{"formula": "monoclinic NH5GaBP2O9", "sg": "No. 14", "xc": "r2SCAN meta-GGA", "hull distance [meV/atom]": 0.0, "cohesive energy [eV per atom]": 4.85, "calculated density [g/cm3]": 2.79}
{"formula": "trigonal PaFe2Tl3O6", "sg": "No. 164", "xc": "r²SCAN+U", "average QTAIM atomic volume of Tl [Å^3]": 32.9, "average QTAIM atomic volume of Fe [Å^3]": 14.8, "average QTAIM atomic volume of Pa [Å^3]": 15.4, "average QTAIM atomic volume of O [Å^3]": 16.0}